Calculated properties

Calculations on hexagonal Y₃IrAl₃Sn₂ intermetallic (P6̄2m, No. 189) with r²SCAN yield an elastic constant C11 of 143 GPa, an elastic constant C12 of 47.6 GPa, an elastic constant C13 of 58.1 GPa, an elastic constant C33 of 188 GPa and an elastic constant C44 of 85.5 GPa.
Calculations on tetragonal HfNiRh₂ intermetallic (P4/mmm, No. 123) with r²SCAN yield an elastic constant C11 of 307 GPa, an elastic constant C12 of 143 GPa, an elastic constant C13 of 181 GPa, an elastic constant C33 of 314 GPa, an elastic constant C44 of 132 GPa and an elastic constant C66 of 138 GPa.
Calculations on triclinic Li₆Be₃(BO₃)₄ (P1̄, No. 2) with r²SCAN yield an elastic constant C24 of -25.1 GPa, an elastic constant C25 of -2.6 GPa, an elastic constant C26 of 3.2 GPa, an elastic constant C34 of -52.2 GPa, an elastic constant C35 of 1.7 GPa and an elastic constant C36 of -0.8 GPa.
With r²SCAN, we obtain for orthorhombic Ca₂AgZn intermetallic (Amm2, No. 38) an elastic constant C44 of 15.5 GPa, an elastic constant C55 of 18.2 GPa and an elastic constant C66 of 23.4 GPa.